When MoTi3N4 (space group Pmmm) is calculated with HISS, the calculated band gap is 0.00 eV.